At the r²SCAN level, rhombohedral AlZn2Pd4Ca [R-3m] shows a size of the Zn NMR quadrupolar coupling CQ of 12.3 MHz, a highest Zn NQR frequency of 3.69 MHz, an electric field gradient Vzz at Al of -0.98 ×10²¹ V/m², a ηQ(Al) of 0.00, a size of the Al NMR quadrupolar coupling CQ of 3.46 MHz and a highest Al NQR frequency of 1.04 MHz.

At the DD-RSH-CAM level, a substitutional silicon impurity at the gallium site (SiGa) in monoclinic AlGaCu2Se2S2 [C2] shows a (+1/-1) defect level above the top of the valence band of 2.47 eV and a (+1/-1) defect level below the bottom of the conduction band of 0.35 eV.

At the r²SCAN level, orthorhombic Al9Co3U2 [Cmcm] shows a mean energy for a set of vacant lattice sites of 1.80 eV.

According to r²SCAN, a (21-1)-oriented surface of monoclinic WCa2O5 [P2_1/c] has a surface formation energy of 0.51 J m⁻².